Calculated properties

With r²SCAN, we obtain for Si in Pbam, #55 a volume of the unit cell (16 atoms) of 334.9 Å³.
Calculations on RuPSe in P21/c, #14 with PET-OMat-S (machine-learned potential) yield a unit-cell volume of 199.5 Å³ and a number of formula units Z of 4.
Calculations on Ho2FeSi3 in P63/mmc, #194 with GGA-PBE yield a unit-cell volume (24 atoms) of 438.0 Å³.
With r²SCAN, we obtain for RuPtAl2 in Cmcm, #63 a cell volume V of 217.4 Å³ and a number of atoms in the cell of 16.
With r²SCAN, we obtain for Ni2Ge3O8 in C2/m, #12 a volume of the unit cell (Z = 2) of 264.1 Å³.
With r²SCAN, we obtain for BaSeF in Cmce, #64 a unit cell volume (24 atoms) of 615.4 Å³.
With r²SCAN, we obtain for Nb3Cr2 in P4/mmm, #123 a volume of the conventional unit cell (Z = 2) of 153.1 Å³.
With r²SCAN, we obtain for Al2WO6 in P-31m, #162 a unit cell volume of 83.91 Å³ and a number of atoms in the cell of 9.
Calculations on Be13C5N2 in P4/mmm, #123 with r²SCAN yield a conventional cell volume of 145.0 Å³, a number of atoms in the cell of 20 and a volume per atom of 7.250 Å³.
Calculations on CdZnTe2 in R3m with vdW-DF-cx+U yield a volume of the unit cell (hexagonal axes) of 373.3 Å³, a number of formula units Z of 3 and a volume per atom of 31.11 Å³.
With r²SCAN, we obtain for Ce2PdPtP2 in P-6m2, #187 a conventional cell volume of 122.7 Å³ and a number of atoms in the cell of 6.
With r²SCAN, we obtain for Ca7In3O2 in Cmmm, #65 a unit cell volume of 565.9 Å³ and a number of atoms in the cell of 24.
Calculations on MgZnO2 in P3m1 with GGA-PBE yield a cell volume V of 98.28 Å³, a number of formula units Z of 2 and a volume per atom of 12.28 Å³.
With r²SCAN, we obtain for half-Heusler TiIrAs in F-43m, #216 a cell volume V of 205.4 Å³ and a number of formula units Z of 4.
With GGA-PBE, we obtain for Ba2PbZr2TiO9 in P3m1, #156 a unit cell volume of 214.4 Å³ and a number of formula units Z of 1.
Calculations on C6H12N4O8Sn in P-1, #2 with r²SCAN+D3(BJ) yield a unit-cell volume of 643.9 Å³ and a number of atoms in the cell of 62.
With r²SCAN, we obtain for Pd5Tl3 in Cmcm, #63 a conventional cell volume (32 atoms) of 588.8 Å³.
With HSE06, we obtain for Lu3Zr in Pm-3m, #221 a unit cell volume (4 atoms) of 112.5 Å³ and a volume per atom of 28.12 Å³.
With PET-OMAD-S (machine-learned potential), we obtain for WMoO6 in P4mm, #99 a unit cell volume of 111.5 Å³, a number of atoms in the cell of 8 and a volume per atom of 13.94 Å³.
Calculations on Cd8TeSe7 in P3m1 with GGA-PBEsol yield a unit-cell volume of 471.1 Å³ and a number of formula units Z of 1.
Calculations on CdInGaSe2Te2 in C2, #5 with GGA-PBEsol yield a volume of the unit cell (14 atoms) of 422.4 Å³ and a volume per atom of 30.18 Å³.
With MACE-MPA-0 (machine-learned potential), we obtain for Ti2PdNi2 in P4/mbm, #127 a cell volume (10 atoms) of 138.2 Å³.
Calculations on Cs2MnO4 in Cmc21 with r²SCAN+U yield a unit cell volume (Z = 4) of 599.8 Å³.
Calculations on Sc2SnSiSe6 in C2/c, #15 with r²SCAN+rVV10 yield a unit-cell volume of 2163 Å³ and a number of formula units Z of 8.